Simulation summary

At the SOGGA11 level, tetragonal Co1 Pt2 Sc1 in P4/mmm, No. 123 shows a cell volume V (4 atoms) of 60.90 Å³. At the HSE level, SrNbNO2 in P4mm shows a unit-cell volume (5 atoms) of 70.46 Å³. At the WC level, SnB2O3F2 in P31m shows a unit-cell volume (Z = 1) of 82.30 Å³ and a volume per atom of 10.29 Å³. At the r²SCAN level, tetragonal Tc2 Ti1 in I4/mmm, No. 139 shows a unit cell volume (6 atoms) of 87.72 Å³ and a volume per atom of 14.62 Å³. At the HSE level, orthorhombic Ag1 Au2 Cu3 In2 in C222, No. 21 shows a cell volume of 263.6 Å³ and a number of atoms in the cell of 16. At the GGA-PBEsol level, L12 YPd3 in Pm-3m, No. 221 shows a unit cell volume of 66.83 Å³ and a number of atoms in the cell of 4. According to DFT-LDA, K2As2SnS6 in P-3 has a conventional cell volume (Z = 1) of 265.8 Å³. At the PET-OMAD-S (machine-learned potential) level, rhombohedral Ge1 Se1 Sn4 Te4 in R3m, No. 160 shows a volume of the conventional unit cell (hexagonal axes) of 869.6 Å³, a number of formula units Z of 3 and a volume per atom of 28.99 Å³. According to GGA-PBE, TaAlCo4 in F-43m has a unit cell volume (24 atoms) of 291.4 Å³. At the AM05 level, Hf4RuAl in I422 shows a unit cell volume (Z = 2) of 229.4 Å³ and a volume per atom of 19.12 Å³. According to r²SCAN, NbO(PO4) in P4/nmm has a unit cell volume of 170.0 Å³ and a number of atoms in the cell of 14. At the GGA-PBEsol level, hexagonal Mo1 Ni7 in P-6m2, No. 187 shows a conventional cell volume (8 atoms) of 87.35 Å³.